Simulation summary

Compound & Symmetry & Functional & Remark & Total spin moment per formula unit [μB] \\
\hline
K$_2$Te$_3$ & Pnma & r2SCAN+rVV10 & - & 0.00 \\
MgLu$_2$CoO$_6$ & R$\bar{3}$ & vdW-DF & another spin order may be lower & 1.0 \\
MgMn3(P2O7)2 & P21/c & r2SCAN+U & - & 5.00 \\
Fe$_2$Ni$_3$Ge & P$\bar{3}$m1 & LDA & doubtful: the cells may differ in a second way, such as a distortion that only some of them made, so their differences needn't come from the stated change; another spin order may be lower & 5.17 \\
CsK$_3$Cr$_2$F$_{12}$ & P$\bar{4}$m2 & PBE+U & another spin order may be lower & 4.00 \\
BiMnO3 & Pm-3m & PBEsol & another spin order may be lower & 3.69 \\
Ta$_6$CoRu$_5$ & C2/m & r²SCAN & - & 0.00 \\
Cu$_3$Co$_5$ & Pmm2 & r²SCAN & another spin order may be lower & 9.09 \\
Sr3NiZn2 & Pnma & r2SCAN+rVV10 & - & 0.00 \\
Co$_3$Cu & I4/mmm & PBEsol & another spin order may be lower & 5.10 \\
Na$_2$U$_2$PuSe$_6$ & C2/m & r2SCAN+rVV10 & - & 10.00 \\
LuMn$_3$BeSi & P$\bar{6}$m2 & r²SCAN & - & 0.00 \\
HfVSi & I4/mmm & r²SCAN & the magnetic order is undecided & 0.00 \\
KGaGeS$_4$ & C2 & r2SCAN+rVV10 & - & 0.00 \\
Ag$_5$Au$_3$S$_4$ & P1 & r²SCAN & - & 0.00 \\
BaCo$_2$Sn$_2$O$_7$ & C2/m & r2SCAN+U & - & 0.00 \\